First-principles data

Q: What does r2SCAN+rVV10 give for an Ag₂CdSiTe₂Se₂(101) slab (space group C2)?
A: The surface formation energy is 0.41 J/m^2.

Q: What does r²SCAN give for the (010) surface of lanthanum molybdenum boride (LaMoB₄) (space group Pbam)?
A: The surface formation energy is 2.04 J/m^2.

Q: What does r²SCAN give for the (0001) surface of LaAu₂ intermetallic (space group P6/mmm) (a half-occupied layer of Au termination above La)?
A: The surface formation energy is 0.91 J/m^2.

Q: What does r2SCAN+rVV10 give for the (010) surface of cesium scandium titanium sulfide (Cs₃Sc₃Ti₂S₁₀) (space group Cm)?
A: The surface formation energy is 0.56 J/m^2.

Q: What does r²SCAN give for the (102) surface of LaPd2As2 (space group I4/mmm) (remark: perhaps lowered by a distortion)?
A: The surface formation energy is 0.84 J/m^2.

Task: estimate the r2SCAN+rVV10 result for a HgGa₄Sb₄Te(510) slab (space group Cm).
Answer: surface formation energy 0.58 J/m^2

Task: estimate the r²SCAN result for the (331) surface of yttrium nickel oxide (Y₂Ni₂O₇) (space group Fd3̄m) (without spin polarization) (remark: may be polar).
Answer: surface formation energy 1.54 J/m^2

Task: estimate the r²SCAN result for the (001) surface of Ta₂Be₃ intermetallic (space group Cmcm).
Answer: surface formation energy 3.10 J/m^2

Task: estimate the r²SCAN result for the (111̄) surface of potassium lithium gadolinium fluoride (KLiGdF₅) (space group P2₁/c).
Answer: surface formation energy 0.40 J/m^2

Task: estimate the r²SCAN result for the (10-10) surface of LiAu6Sn9 (space group P3m1).
Answer: surface formation energy 0.50 J/m^2

Q: What does r2SCAN+rVV10 give for a Pb₃InSe₃Br(210) slab (space group Pm3̄m)?
A: The surface formation energy is 0.29 J/m^2.

Task: estimate the r²SCAN result for the (10-1) surface of CaCO3 (space group P-1) (ending in 2 O over C).
Answer: surface formation energy 0.56 J/m^2
Experiment gives CaCO3 (R-3c) a surface energy of 0.23 J/m² (experimental).

Task: estimate the r2SCAN+rVV10 result for an α-germanium telluride(123̄2) slab (space group R3m).
Answer: surface formation energy 0.46 J/m^2

Q: What does r²SCAN give for the (113) surface of RbLaSe4 (space group P4/nbm)?
A: The surface formation energy is 0.38 J/m^2.

Q: What does r²SCAN give for the (110) surface of FeCo2Al4 (space group I4/mmm)?
A: The surface formation energy is 2.06 J/m^2.

Q: What does r²SCAN give for the (112̄1) surface of lanthanum ruthenium silicide (LaRu₃Si₂) (space group P6/mmm) (a half-occupied layer of Ru termination above LaRu₂Si₂)?
A: The surface formation energy is 1.75 J/m^2.

Task: estimate the r²SCAN result for the (10-10) surface of ZnGaAsPo (space group P63mc).
Answer: surface formation energy 0.43 J/m^2

Task: estimate the r²SCAN result for an iridium(331) slab.
Answer: surface formation energy 2.99 J/m^2

Task: estimate the r²SCAN result for the (001) surface of lanthanum ruthenium vanadium oxide (La₂RuVO₆) (space group P2₁/c).
Answer: surface formation energy 1.49 J/m^2

Task: estimate the r²SCAN result for a dichromium carbide(010) slab (space group Pnnm) (Cr termination above C).
Answer: surface formation energy 2.59 J/m^2

Task: estimate the r2SCAN+D3(BJ)-ATM result for the (100) surface of CdHg2Se2Te (space group Cmc21) (6.6 Å film) (remark: doubtful: it includes the strain energy of another functional's geometry).
Answer: surface formation energy 0.24 J/m^2

Q: What does r2SCAN+rVV10 give for an ordered In₀.₈₇₅Ga₀.₁₂₅P(331) slab (space group F4̄3m) (remark: may be polar)?
A: The surface formation energy is 1.04 J/m^2.

Task: estimate the rev-vdW-DF2 result for the (041) surface of niobium selenide (NbSe₅) (space group Cmcm).
Answer: surface formation energy 0.26 J/m^2

Q: What does r²SCAN give for the (110) surface of calcium molybdenum oxide (Ca₃MoO₆) (space group P2₁/c)?
A: The surface formation energy is 1.09 J/m^2.